Simulation summary

According to PET-OMat-S (machine-learned potential), RhPdZnIn [Cmm2] (remark: doubtful: it relaxed to a cell whose proportions differ from the given one's by over 8%) has a cell volume V of 126.2 Å³, a number of atoms in the cell of 8 and a volume per atom of 15.77 Å³.